SrNiF₄ [P2₁/c]; r2SCAN+U shifted to the HSE06 gap; refractive index n (λ → ∞) 1.51; electronic dielectric constant 2.27; RI at 589 nm 1.52; long-wavelength birefringence 0.020; birefringence at 589 nm 0.021; Abbe coefficient 80
RbNbBr₃Cl₃ [R3m]; r2SCAN+rVV10 shifted to the HSE06 gap; refractive index n (λ → ∞) 2.05; electronic dielectric constant 4.19; RI at 589 nm 2.29; long-wavelength birefringence 0.018; birefringence at 589 nm 0.069; photon energy at which the direct absorption coefficient reaches 1 μm⁻¹ 2.45 eV
C₁₀H₁₈Cl₂N₂O₄Zn [C2/c]; r2SCAN+rVV10 shifted to the HSE06 gap; refractive index n (λ → ∞) 1.62; electronic dielectric constant 2.61; RI at 589 nm 1.63; long-wavelength birefringence 0.062; birefringence at 589 nm 0.065; Abbe coefficient 60
C₃₈H₃₄Br₂P₂Pd [P1̄]; r2SCAN+rVV10 shifted to the HSE06 gap; refractive index n (λ → ∞) 1.86; electronic dielectric constant 3.47; RI at 589 nm 1.93; long-wavelength birefringence 0.033; birefringence at 589 nm 0.044; Abbe coefficient 17
C₂H₁₀Cl₄CuN₂ [P2₁/c]; r2SCAN+rVV10 shifted to the HSE06 gap; refractive index n (λ → ∞) 1.81; electronic dielectric constant 3.28; RI at 589 nm 1.91; long-wavelength birefringence 0.043; birefringence at 589 nm 0.066; Abbe coefficient 7.3
Ta₂O₅ [Pmmn]; r2SCAN shifted to the HSE06 gap; refractive index n (λ → ∞) 2.08; electronic dielectric constant 4.32; RI at 589 nm 2.14; long-wavelength birefringence 0.252; birefringence at 589 nm 0.291; Abbe coefficient 25 [experimental value: Ta2O5 (phase not stated): refractive index 2.24 (single crystal, at 514.5 nm), electronic permittivity 4.84 (refractive index squared)]
BiVO₃F [P2₁/c]; r2SCAN+U shifted to the HSE06 gap; refractive index n (λ → ∞) 2.07; electronic dielectric constant 4.28; RI at 589 nm 2.13; long-wavelength birefringence 0.160; birefringence at 589 nm 0.174; Abbe coefficient 25
SrBeTh₂N₄ [Cmcm]; r2SCAN shifted to the HSE06 gap with spin–orbit coupling; refractive index n (λ → ∞) 2.49; electronic dielectric constant 6.20; RI at 589 nm 2.66; long-wavelength birefringence 0.074; birefringence at 589 nm 0.144; photon energy at which the direct absorption coefficient reaches 1 μm⁻¹ 2.57 eV
ZnTiF₆ [Fm3̄m]; r2SCAN shifted to the HSE06 gap; refractive index n (λ → ∞) 1.51; electronic dielectric constant 2.28; RI at 589 nm 1.52; Abbe coefficient 49; photon energy at which the direct absorption coefficient reaches 1 μm⁻¹ 6.68 eV; theoretical energy difference ΔE (absorption onset minus band gap) 0.00 eV
Ce₃CCl₅ [C2/c]; r2SCAN+U shifted to the HSE06 gap; refractive index n (λ → ∞) 1.98; electronic dielectric constant 3.93; RI at 589 nm 2.04; long-wavelength birefringence 0.063; birefringence at 589 nm 0.072; Abbe coefficient 23
Cs₂SiSeS₂ [C2/m]; r2SCAN+rVV10 shifted to the HSE06 gap; refractive index n (λ → ∞) 1.95; electronic dielectric constant 3.78; RI at 589 nm 2.00; long-wavelength birefringence 0.119; birefringence at 589 nm 0.144; Abbe coefficient 22
Ca₂BiAt [R3̄m]; r2SCAN shifted to the HSE06 gap with spin–orbit coupling; refractive index n (λ → ∞) 2.82; electronic dielectric constant 7.95; RI at 589 nm 3.34; long-wavelength birefringence 0.047; birefringence at 589 nm 0.031; photon energy at which the direct absorption coefficient reaches 1 μm⁻¹ 1.13 eV
Pm₂UO₆ [Immm]; r2SCAN shifted to the HSE06 gap; refractive index n (λ → ∞) 2.27; electronic dielectric constant 5.16; RI at 589 nm 2.37; long-wavelength birefringence 0.040; birefringence at 589 nm 0.042; Abbe coefficient 16
SnGe₂As₃ [C2/m]; r2SCAN+rVV10 shifted to the HSE06 gap; refractive index n (λ → ∞) 3.81; electronic dielectric constant 14.5; RI at 589 nm 4.42; long-wavelength birefringence 0.215; birefringence at 589 nm 0.558; photon energy at which the direct absorption coefficient reaches 1 μm⁻¹ 0.94 eV
AgAl₅Se₈ [P4̄2m]; r2SCAN+rVV10 shifted to the HSE06 gap; refractive index n (λ → ∞) 2.39; electronic dielectric constant 5.73; RI at 589 nm 2.53; long-wavelength birefringence 0.030; birefringence at 589 nm 0.033; photon energy at which the direct absorption coefficient reaches 1 μm⁻¹ 2.68 eV
LaIrF₆ [Fm3̄m]; r2SCAN shifted to the HSE06 gap; refractive index n (λ → ∞) 1.50; electronic dielectric constant 2.25; RI at 589 nm 1.51; Abbe coefficient 51; photon energy at which the direct absorption coefficient reaches 1 μm⁻¹ 4.81 eV; theoretical energy difference ΔE (absorption onset minus band gap) 0.36 eV
K₅TiCl₈ [Cmmm]; r2SCAN+U+rVV10 shifted to the HSE06 gap; refractive index n (λ → ∞) 1.55; electronic dielectric constant 2.42; RI at 589 nm 1.58; long-wavelength birefringence 0.022; birefringence at 589 nm 0.026; Abbe coefficient 36
Ra₂AcRuO₆ [R3̄]; r2SCAN shifted to the HSE06 gap; refractive index n (λ → ∞) 2.22; electronic dielectric constant 4.92; RI at 589 nm 2.33; long-wavelength birefringence 0.021; birefringence at 589 nm 0.037; photon energy at which the direct absorption coefficient reaches 1 μm⁻¹ 3.01 eV
Nb₂Fe₂BiSb [Pm]; r2SCAN shifted to the HSE06 gap; refractive index n (λ → ∞) 4.44; electronic dielectric constant 19.7; RI at 589 nm 6.29; long-wavelength birefringence 0.002; birefringence at 589 nm 0.036; photon energy at which the direct absorption coefficient reaches 1 μm⁻¹ 2.06 eV
K₃Ni(CO₃)(PO₄) [Pmmn]; r2SCAN+U shifted to the HSE06 gap; refractive index n (λ → ∞) 1.61; electronic dielectric constant 2.58; RI at 589 nm 1.62; long-wavelength birefringence 0.073; birefringence at 589 nm 0.076; Abbe coefficient 63
C₇H₇ClCuN [P2₁/c]; r2SCAN+rVV10 shifted to the HSE06 gap; refractive index n (λ → ∞) 1.87; electronic dielectric constant 3.50; RI at 589 nm 1.95; long-wavelength birefringence 0.206; birefringence at 589 nm 0.263; Abbe coefficient 13
CsKCdCl₄ [P2₁/m]; r2SCAN+rVV10 shifted to the HSE06 gap; refractive index n (λ → ∞) 1.63; electronic dielectric constant 2.66; RI at 589 nm 1.65; long-wavelength birefringence 0.024; birefringence at 589 nm 0.025; Abbe coefficient 42
Na₂TiOS₂ [P2₁/c]; r2SCAN shifted to the HSE06 gap; refractive index n (λ → ∞) 2.05; electronic dielectric constant 4.19; RI at 589 nm 2.15; long-wavelength birefringence 0.268; birefringence at 589 nm 0.344; Abbe coefficient 13
Cs₂MgCd₂Se₄ [C2/m]; r2SCAN+rVV10 shifted to the HSE06 gap; refractive index n (λ → ∞) 2.26; electronic dielectric constant 5.13; RI at 589 nm 2.41; long-wavelength birefringence 0.070; birefringence at 589 nm 0.093; photon energy at which the direct absorption coefficient reaches 1 μm⁻¹ 2.71 eV
BeAl₂Po₄ [I4̄]; r2SCAN+rVV10 shifted to the HSE06 gap; refractive index n (λ → ∞) 3.05; electronic dielectric constant 9.32; RI at 589 nm 3.55; long-wavelength birefringence 0.031; birefringence at 589 nm 0.012; photon energy at which the direct absorption coefficient reaches 1 μm⁻¹ 1.67 eV
C₂₀H₄₀CoN₄O₁₂ [P1̄]; r2SCAN+rVV10 shifted to the HSE06 gap; refractive index n (λ → ∞) 1.59; electronic dielectric constant 2.53; RI at 589 nm 1.61; long-wavelength birefringence 0.144; birefringence at 589 nm 0.161; Abbe coefficient 37
MgSe [Pm3̄n]; r2SCAN+rVV10 shifted to the HSE06 gap; refractive index n (λ → ∞) 1.91; electronic dielectric constant 3.65; RI at 589 nm 1.98; Abbe coefficient 19; photon energy at which the direct absorption coefficient reaches 1 μm⁻¹ 3.42 eV; theoretical energy difference ΔE (absorption onset minus band gap) 0.05 eV [experimental value: MgSe (halite type, Fm-3m): refractive index 2.48 (at 589 nm); MgSe (rock-salt, Fm-3m): electronic permittivity 5.95]
Li2SrThSe4 [P2/m]; r2SCAN+rVV10 shifted to the HSE06 gap; refractive index n (λ → ∞) 2.42; electronic dielectric constant 5.85; RI at 589 nm 2.59; long-wavelength birefringence 0.099; birefringence at 589 nm 0.117; photon energy at which the direct absorption coefficient reaches 1 μm⁻¹ 3.12 eV
Cs₃CoI₅ [Pnma]; r2SCAN+U+rVV10 shifted to the HSE06 gap; refractive index n (λ → ∞) 1.83; electronic dielectric constant 3.35; RI at 589 nm 1.88; long-wavelength birefringence 0.019; birefringence at 589 nm 0.020; Abbe coefficient 21
NaCuGaF₆ [P3̄1c]; r2SCAN shifted to the HSE06 gap; refractive index n (λ → ∞) 1.41; electronic dielectric constant 1.98; RI at 589 nm 1.41; long-wavelength birefringence 0.046; birefringence at 589 nm 0.048; Abbe coefficient 92
C₁₆H₁₄CoN₂O₅ [P1̄]; r2SCAN+rVV10 shifted to the HSE06 gap; refractive index n (λ → ∞) 1.78; electronic dielectric constant 3.19; RI at 589 nm 1.84; long-wavelength birefringence 0.375; birefringence at 589 nm 0.434; Abbe coefficient 18
Rb₂LiCeI₆ [Fm3̄m]; r2SCAN+U shifted to the HSE06 gap; refractive index n (λ → ∞) 1.78; electronic dielectric constant 3.17; RI at 589 nm 1.82; Abbe coefficient 30; photon energy at which the direct absorption coefficient reaches 1 μm⁻¹ 4.56 eV; theoretical energy difference ΔE (absorption onset minus band gap) 0.52 eV